When GdCo<sub>5</sub>P<sub>3</sub> in Pnma is calculated with DFT (r2SCAN), the E_above_hull is 0.0 meV/atom, the crystal binding energy relative to isolated atoms is 4.95 eV/atom, the density of states at the Fermi energy is 0.38 per eV per atom, the unenhanced Sommerfeld coefficient γ is 8.01 mJ/(mol K²) and the volumetric mass density is 8.27 g cm⁻³.
We ran r2SCAN+rVV10 on glassy Ge<sub>7</sub>Sb<sub>23</sub>Se<sub>20</sub>S<sub>50</sub> (at.%) (remark: a learned potential made the glass) and found that its vibrational entropy at 300 K is 4.47 k_B per atom and its zero-point vibrational energy (ZPVE) is 33.0 meV/atom.
When LuNi<sub>2</sub>B<sub>2</sub>C in I4/mmm (+1% [001] uniaxial strain) is calculated with PBEsol+DMFT, the linear specific heat coefficient γ is 9.978 mJ/(mol K²). In the lab, unstrained LuNi2B2C (I4/mmm) shows a Sommerfeld coefficient of 19.5 mJ/(mol K²) (single crystal).
When Sc5TaN6 in C2/m is calculated with DFT (r2SCAN), the E_above_hull is 0.0 meV/atom, the crystal binding energy relative to isolated atoms is 6.81 eV/atom, the density of states at the Fermi energy is 0.19 per eV per atom, the unenhanced Sommerfeld coefficient γ is 5.5 mJ/(mol K²), the volumetric mass density is 6.10 g cm⁻³ and the formation enthalpy with spin-orbit coupling is -2.076 eV/atom.
We ran DFT (r2SCAN) on GdPtSi in I4<sub>1</sub>md and found that its E_above_hull is 0.0 meV/atom, its crystal binding energy relative to isolated atoms is 6.02 eV/atom, its density of states at the Fermi energy is 0.52 per eV per atom, its unenhanced Sommerfeld coefficient γ is 3.69 mJ/(mol K²), its volumetric mass density is 10.32 g cm⁻³ and its formation enthalpy with spin-orbit coupling is -1.225 eV/atom.
We ran DFT (r2SCAN) on Nd₃MnAlS₇ in No. 173 and found that its C<sub>v</sub>(50 K) is 72 J/(mol K), its C<sub>v</sub>(100 K) is 164 J/(mol K), its C<sub>v</sub>(200 K) is 246 J/(mol K), its C<sub>v</sub>(298 K) is 272 J/(mol K), its C<sub>v</sub>(600 K) is 292 J/(mol K) and its C<sub>v</sub>(1000 K) is 296 J/(mol K).
We ran DFT (r2SCAN) on ordered Fe<sub>3</sub>Ga<sub>0.2</sub>Al<sub>0.8</sub> in P4/mmm and found that its E_above_hull is 10 meV/atom, its crystal binding energy relative to isolated atoms is 4.52 eV/atom, its density of states at the Fermi energy is 0.39 per eV per atom, its unenhanced Sommerfeld coefficient γ is 3.64 mJ/(mol K²) and its volumetric mass density is 6.98 g cm⁻³.
When Sc<sub>2</sub>In<sub>2</sub>N in R-3m is calculated with DFT (r2SCAN), the E_above_hull is 105 meV/atom, the crystal binding energy relative to isolated atoms is 4.58 eV/atom, the density of states at the Fermi energy is 0.57 per eV per atom, the unenhanced Sommerfeld coefficient γ is 6.70 mJ/(mol K²) and the volumetric mass density is 5.83 g cm⁻³.
We ran DFT (r2SCAN) on KSrB<sub>12</sub> in Fm-3m and found that its E_above_hull is 0.0 meV/atom, its crystal binding energy relative to isolated atoms is 5.81 eV/atom, its density of states at the Fermi energy is 0.11 per eV per atom, its unenhanced Sommerfeld coefficient γ is 3.6 mJ/(mol K²) and its volumetric mass density is 2.88 g cm⁻³.
We ran DFT (r2SCAN) on CaEu2MoO6 in P21/c and found that its E_above_hull is 0.0 meV/atom, its crystal binding energy relative to isolated atoms is 5.88 eV/atom, its density of states at the Fermi energy is 0.40 per eV per atom, its unenhanced Sommerfeld coefficient γ is 9.5 mJ/(mol K²) and its volumetric mass density is 6.62 g cm⁻³.
We ran DFT (r2SCAN) on Pd<sub>2</sub>CuAu<sub>2</sub> in C2/m and found that its E_above_hull is 42 meV/atom, its crystal binding energy relative to isolated atoms is 3.88 eV/atom, its density of states at the Fermi energy is 0.32 per eV per atom, its unenhanced Sommerfeld coefficient γ is 3.80 mJ/(mol K²), its volumetric mass density is 14.53 g cm⁻³ and its formation enthalpy with spin-orbit coupling is -0.099 eV/atom.
We ran DFT (r2SCAN) on Co<sub>3</sub>NiRh<sub>4</sub> in I4/mmm and found that its E_above_hull is 36 meV/atom, its crystal binding energy relative to isolated atoms is 5.06 eV/atom, its density of states at the Fermi energy is 0.86 per eV per atom, its unenhanced Sommerfeld coefficient γ is 16.24 mJ/(mol K²) and its volumetric mass density is 10.61 g cm⁻³.